We ran r²SCAN on orthorhombic WCrNi intermetallic (Imma) and found that its density is 13.17 g/cm³, its mean distance to the nearest neighbour is 2.460 Å, its lattice constant a is 4.567 Å, its lattice constant b is 4.764 Å, its lattice constant c is 6.827 Å and its mean distance from the Ni site to its 6 nearest neighbours is 2.377 Å.